{"formula": "Sr5O(AsO4)3", "sg": "P63/m", "xc": "r2SCAN shifted to the HSE06 gap", "n(E ⊥ c) at 589 nm": 1.70, "index of refraction for c-polarized light (589 nm)": 1.68}
{"formula": "C8H16CaO9P2", "sg": "C2/c", "xc": "r2SCAN+rVV10 shifted to the HSE06 gap", "principal index of refraction at λ = 589 nm with vibration direction 51° from c": 1.55, "refractive index n along [010] at λ = 589 nm": 1.68, "principal refractive index at 589 nm (37° from a)": 1.74}
{"formula": "KNaSb2O4", "sg": "C2", "xc": "r2SCAN shifted to the HSE06 gap", "refractive index n along [010] at λ = 589 nm": 1.89, "principal refractive index at 589 nm (23° from a)": 1.99, "principal index of refraction at λ = 589 nm with vibration direction 14° from c": 2.06}
{"formula": "Na3La2AcSe6", "sg": "C2/m", "xc": "r2SCAN+rVV10 shifted to the HSE06 gap", "refractive index n for 589 nm light polarised normal to (001)": 2.38, "refractive index n along [010] at λ = 589 nm": 2.52, "index of refraction along a at a wavelength of 589 nm": 2.52}
{"formula": "TiV(PO4)2", "sg": "P1", "xc": "r2SCAN+U shifted to the HSE06 gap", "principal index of refraction at λ = 589 nm with vibration direction 34° from c": 1.83, "principal refractive index at 589 nm (54° from a)": 1.95, "refractive index n at 55° from [010] (λ = 589 nm)": 1.96}
{"formula": "Mg4Sb2O9", "sg": "P-1", "xc": "r2SCAN shifted to the HSE06 gap", "refractive index n at 30° from [010] (λ = 589 nm)": 1.81, "refractive index at 589 nm nearly parallel to a*": 1.84, "principal index of refraction at λ = 589 nm with vibration direction 21° from c": 1.85}
{"formula": "Li2CdP4O12", "sg": "Pnma", "xc": "r2SCAN shifted to the HSE06 gap", "index of refraction along a at a wavelength of 589 nm": 1.62, "refractive index n along [010] at λ = 589 nm": 1.59, "index of refraction for c-polarized light (589 nm)": 1.60}
{"formula": "Na3Sr2NpS6", "sg": "C2/m", "xc": "r2SCAN+rVV10 shifted to the HSE06 gap", "principal index of refraction at λ = 589 nm with vibration direction 32° from c": 2.38, "refractive index n along [010] at λ = 589 nm": 2.42, "principal refractive index at 589 nm (12° from a)": 2.55}
{"formula": "Ti2O(PO4)2·H2O", "sg": "P21", "xc": "r2SCAN shifted to the HSE06 gap", "refractive index n along [010] at λ = 589 nm": 1.91, "principal refractive index at 589 nm (23° from a)": 1.91, "principal index of refraction at λ = 589 nm with vibration direction 50° from c": 1.96}
{"formula": "RbHg2RuBr8", "sg": "P-1", "xc": "r2SCAN+rVV10 shifted to the HSE06 gap", "principal index of refraction at λ = 589 nm with vibration direction 54° from c": 2.12, "principal refractive index at 589 nm (34° from a)": 2.33, "refractive index n at 49° from [010] (λ = 589 nm)": 2.47}
{"formula": "K3IrCl6", "sg": "P21/c", "xc": "r2SCAN+rVV10 shifted to the HSE06 gap", "refractive index at 589 nm for light polarized nearly perpendicular to the ab plane": 1.81, "refractive index n along [010] at λ = 589 nm": 1.81, "principal refractive index at 589 nm (4° from a)": 1.82}
{"formula": "K2Na3AuO4", "sg": "C2/m", "xc": "r2SCAN shifted to the HSE06 gap", "principal index of refraction at λ = 589 nm with vibration direction 27° from c": 1.71, "refractive index n along [010] at λ = 589 nm": 1.95, "principal refractive index at 589 nm (50° from a)": 1.99}
{"formula": "CrAmO6", "sg": "C2", "xc": "r2SCAN+rVV10 shifted to the HSE06 gap", "principal index of refraction at λ = 589 nm with vibration direction 39° from c": 2.03, "principal refractive index at 589 nm (35° from a)": 2.50, "refractive index n along [010] at λ = 589 nm": 2.60}
{"formula": "BaSnTe3", "sg": "C2/m", "xc": "r2SCAN+rVV10 shifted to the HSE06 gap", "refractive index at 589 nm nearly parallel to a*": 3.08, "principal index of refraction at λ = 589 nm with vibration direction 9° from c": 3.30, "refractive index n along [010] at λ = 589 nm": 3.33}
{"formula": "K4CeAc3S8", "sg": "R-3m", "xc": "r2SCAN+rVV10 shifted to the HSE06 gap", "n(E ⊥ c) at 589 nm": 2.02, "index of refraction for c-polarized light (589 nm)": 1.93}
{"formula": "Ni3TeO6", "sg": "P21/c", "xc": "r2SCAN+U shifted to the HSE06 gap", "refractive index n along [010] at λ = 589 nm": 2.10, "refractive index at 589 nm for light polarized nearly perpendicular to the ab plane": 2.11, "principal refractive index at 589 nm (8° from a)": 2.13}
{"formula": "CoSe (cobalt(II) selenide)", "sg": "P-3m1", "xc": "r2SCAN+rVV10 shifted to the HSE06 gap", "n(E ⊥ c) at 589 nm": 5.10, "index of refraction for c-polarized light (589 nm)": 3.30}
{"formula": "Nb2O3 (niobium sesquioxide)", "sg": "R-3", "xc": "r2SCAN shifted to the HSE06 gap", "n(E ⊥ c) at 589 nm": 3.24, "index of refraction for c-polarized light (589 nm)": 3.21}
{"formula": "YInCl4", "sg": "C2/c", "xc": "r2SCAN+rVV10 shifted to the HSE06 gap", "refractive index at 589 nm for light polarized nearly perpendicular to the ab plane": 1.96, "refractive index n along [010] at λ = 589 nm": 1.97, "principal refractive index at 589 nm (8° from a)": 2.01}
{"formula": "K2Ce2US6", "sg": "C2/m", "xc": "r2SCAN+rVV10 shifted to the HSE06 gap", "refractive index n for 589 nm light polarised normal to (001)": 1.93, "principal refractive index at 589 nm (11° from a)": 2.13, "refractive index n at 11° from [010] (λ = 589 nm)": 2.18}
{"formula": "GeOSe", "sg": "Cc", "xc": "r2SCAN shifted to the HSE06 gap", "principal index of refraction at λ = 589 nm with vibration direction 3° from c": 2.01, "refractive index n along [010] at λ = 589 nm": 2.36, "refractive index at 589 nm nearly parallel to a*": 2.41}
{"formula": "LiBaF4", "sg": "P-1", "xc": "r2SCAN shifted to the HSE06 gap", "principal index of refraction at λ = 589 nm with vibration direction 47° from c": 1.47, "refractive index n at 40° from [010] (λ = 589 nm)": 1.77, "principal refractive index at 589 nm (35° from a)": 1.86}
{"formula": "KCoO2", "sg": "P4/nmm", "xc": "r2SCAN+U shifted to the HSE06 gap", "n(E ⊥ c) at 589 nm": 1.95, "index of refraction for c-polarized light (589 nm)": 2.13}
{"formula": "C10H8Cl2MnN2", "sg": "Pban", "xc": "r2SCAN+rVV10 shifted to the HSE06 gap", "index of refraction along a at a wavelength of 589 nm": 2.01, "refractive index n along [010] at λ = 589 nm": 1.90, "index of refraction for c-polarized light (589 nm)": 1.64}